{"compound": "SrAuSbTe3", "space_group": "P21/m", "method": "r2SCAN+rVV10 shifted to the HSE06 gap", "computed absorption onset energy minus bandgap [eV]": 0.53, "lowest photon energy with direct absorption coefficient α_dir ≥ 10 μm⁻¹ [eV]": 1.74, "589 nm absorption coefficient due to k-conserving transitions [per μm]": 27, "η_max of an ideal 0.5 μm thick solar cell (direct transitions only) [%]": 19.6}